## Rb2InAsBr6 in R-3
PET-OMat-S (machine-learned potential) results
volume: 37.6 Å³ per atom

## AgCu4Zn8 intermetallic in C2/m, No. 12
HSE06 hybrid DFT results
average DOS within approximately ±0.4 eV of the Fermi level: 0.176 states/eV per atom

## CrBiGeO6 in P42nm, No. 102
r²SCAN+U results
Weiss temperature θW: -40 K

## nickel ruthenium germanide (Ni3RuGe2) in Pmc21, No. 26
r2SCAN meta-GGA results
bare Drude plasma energy: 2.05 eV
lowest bare plasma energy over all polarisations: 1.64 eV
lowest bulk plasmon energy: 20.76 eV
solar absorptance of an opaque sample: 44 %
T_lum (film thickness 10 nm): 23 %
width of the hyperbolic region: 0.00 eV

## Y3RhPt2Zn2In in Amm2
r2SCAN meta-GGA results
perceptual lightness L*: 73
CIE 1976 a* coordinate: 9
color parameter b*: -4
C*: 10

## Ti2MoAl in P4/mmm
r2SCAN meta-GGA results
real part of the dielectric function at 633 nm: 10
absorptive part ε2 of the complex permittivity for 633 nm light: 28

## Fe2Ni intermetallic in Immm, No. 71
r2SCAN meta-GGA results
Drude plasma energy ħΩ_p: 6.74 eV
square root of the mean-square Fermi velocity: 6.12 ×10⁵ m/s
electrical resistivity times electron MFP: 8.51 ×10⁻¹⁶ Ω m²
plasma frequency along the direction where it is lowest: 6.42 eV
Drude plasma energy (maximum over directions): 7.04 eV
product of bulk resistivity and mean free path (ρ0λ) along the optimal axis: 6.99 ×10⁻¹⁶ Ω m²

## barium thorium sulfide (BaThS3) in Pnma, No. 62
r²SCAN+rVV10 results
ΔE_hull: 25 meV atom⁻¹
E_coh: 5.96 eV atom⁻¹
ρ: 5.70 g cm⁻³
formation energy E_f calculated with spin–orbit coupling (SOC): -2.402 eV atom⁻¹

## W2CuNi intermetallic in P4/mmm, No. 123
AM05 results
average DOS within approximately ±0.2 eV of the Fermi level: 1.029 states/eV per atom
average Fermi velocity: 3.244 10⁵ m/s

## Ga2Si2O7 in P21/c, No. 14
r²SCAN+D3(BJ) results
volume: 10.8 Å³ per atom

## sulvanite Cu3NbS4 in P-43m, Mg on Cu's site, in the growth that favours it most
r²SCAN with HSE06 band edges results
E_f(q = +1, EF = E_VBM): 0.33 eV
E_f(q = -1, EF = E_VBM): 5.17 eV

## VH2(111) [Fm-3m] on top of SrS(100) [Fm-3m]
r²SCAN+rVV10 results
shortest distance across the interface: 2.58 Å
potential step due to the interface dipole: 1.26 eV

## Ni4B3 in contact with AlN(000-1)
r2SCAN meta-GGA results
interfacial energy σ: 2.10 J/m²

## GaCrSbO6 in P42nm
HSE06 hybrid DFT results
maximum magnitude of the atomic-sphere moment μ(Cr): 1.73 μB

## ScRh2Sn2 intermetallic in Pmmn, No. 59
r2SCAN meta-GGA results
modulus of rigidity: 57.2 GPa
Young modulus: 150 GPa
Poisson's coefficient ν: 0.31
ρ: 8.48 g cm⁻³
hydrostatic bulk modulus: 131 GPa
universal anisotropy: 0.12

## YMg2Ag2Sn2 intermetallic in R-3m, No. 166
r2SCAN meta-GGA results
DOS at the Fermi level: 0.27 per eV per atom